DFT results

At the hybrid DFT (HSE06) level, L12 Ni3Fe shows a lowest optical phonon at the zone centre (negative if imaginary) of 212.3 cm⁻¹.
According to r2SCAN+rVV10, ZnSiSO2 [Pmc21] (at 4 GPa) has a lowest optical phonon at the zone centre (negative if imaginary) of 85.74 cm⁻¹.
At the DFT (LDA) level, AgNCO [P21/m] (remark: doubtful: it relaxed to a cell whose proportions differ from the given one's by over 8%) shows a lowest optical phonon at the zone centre (negative if imaginary) of 36.49 cm⁻¹.
According to DFT (PBEsol), ZnV2O6 [Amm2] (at 8 GPa) has a lowest optical phonon at the zone centre (negative if imaginary) of -92.19 cm⁻¹, a mean electronic relative permittivity of 4.360 and a long-wavelength refractive index (mean over directions) of 2.088.
At the DFT (PBEsol) level, Cu2ZnBr4 [P-42m] shows a lowest optical phonon at the zone centre (negative if imaginary) of 47.83 cm⁻¹.
According to DFT (r2SCAN), Mg5CdPt4Au2 [I4/mmm] (at 5 GPa) has a lowest optical phonon at the zone centre (negative if imaginary) of 66.39 cm⁻¹.
According to DFT (r2SCAN), Ga3AlPAs3 [Pmm2] (+3% biaxial (001) strain at constant perpendicular cell length) has a lowest optical phonon at the zone centre (negative if imaginary) of 74.01 cm⁻¹.
According to DFT (r2SCAN), palladium monotelluride [R3m] has a lowest optical phonon at the zone centre (negative if imaginary) of 79.77 cm⁻¹.
At the DFT (PBEsol) level, LaPtSi [I41md] (-1.5% biaxial (001) strain at constant perpendicular cell length) shows a lowest optical phonon at the zone centre (negative if imaginary) of 72.97 cm⁻¹.
According to PET-OMat-S (machine-learned potential), RbNaZn2As2 [P-3m1] has a lowest optical phonon at the zone centre (negative if imaginary) of 44.54 cm⁻¹.
According to DFT (r2SCAN), Sc3CdGa2 [P4/mmm] has a lowest optical phonon at the zone centre (negative if imaginary) of 91.07 cm⁻¹.
At the DFT (r2SCAN) level, Ga3Al2AsSb4 [Imm2] (+1.5% uniaxial strain along [010], other dimensions held) shows a lowest optical phonon at the zone centre (negative if imaginary) of 49.03 cm⁻¹.
According to PET-OMat-S (machine-learned potential), BaCd3O4 [Cmmm] has a lowest optical phonon at the zone centre (negative if imaginary) of -47.82 cm⁻¹.
At the MACE-MPA-0 (machine-learned potential) level, LiBeP [P63/mmc] shows a lowest optical phonon at the zone centre (negative if imaginary) of -218.8 cm⁻¹.
At the MACE-MPA-0 (machine-learned potential) level, PtAu [R-3m] shows a lowest optical phonon at the zone centre (negative if imaginary) of 60.56 cm⁻¹.
At the DFT (r2SCAN) level, MgCd3SeTe3 [R3m] (applied [11-20]–[0001] shear of +1.2%) shows a lowest optical phonon at the zone centre (negative if imaginary) of 24.41 cm⁻¹.